Al4Mo3O3N6 in P321 / r2SCAN / total magnetic moment: 0.00 μB/formula unit
CrGa₂O₄ in P-3m1 / TASK (remark: another spin order may be lower) / total magnetic moment: 3.69 μB/formula unit
ZrBeB in P-6m2 / r2SCAN / total magnetic moment: 0.00 μB/formula unit
NiNbF₆ in P-1 / r2SCAN+U / total magnetic moment: 0.00 μB/formula unit
tricobalt boride in Pnma / r2SCAN / total magnetic moment: 4.24 μB/formula unit
HfNb₂C₃ in Immm / r2SCAN / total magnetic moment: 0.00 μB/formula unit
Mg₄CuO₅ in I4/m / v2-sregTM (remark: other calculations of this phase find no net moment) / total magnetic moment: 1.00 μB/formula unit
CdZnS₂Cl in P-3m1 / rev-vdW-DF2 / total magnetic moment: 0.00 μB/formula unit